r²SCAN+rVV10 gives the (112̄0) surface of Sr₃Ba₃As₂P₄ (P6̄2m) (outermost layer Sr, subsurface 2 Sr, from the bulk band edges) (remark: The ionisation energy lies outside the usual range, so it may be wrong) a surface electron affinity of 1.22 eV.